crystal; symmetry; functional; result
tetragonal CuInSn; No. 99; SCAN; unit cell volume (Z = 2) 123.7 Å³
UO2(SO4); P21/c; r²SCAN+rVV10; "unit cell volume 473.9 Å³; number of atoms in the cell 32; volume per atom 14.81 Å³"
monoclinic Cs₃Pb₂PaSe₆; No. 12; r²SCAN+rVV10; "volume of the conventional unit cell 822.5 Å³; number of atoms in the cell 24; volume per atom 34.27 Å³"
InFeBr6; P-1; r²SCAN+rVV10; "cell volume (8 atoms) 215.7 Å³; volume per atom 26.96 Å³"